Computed values

Ta4B15 (P-6m2) / r²SCAN / unit cell volume (Z = 1) 158.3 Å³
NbPt6Sn (P4/mmm) / vdW-DF / conventional cell volume 138.1 Å³ / number of atoms in the cell 8
Cs3AlS3 (C2/m) / r²SCAN / unit-cell volume (28 atoms) 988.7 Å³
RbLiSe (F-43m, No. 216) / GGA-PBE / conventional cell volume 404.3 Å³ / number of atoms in the cell 12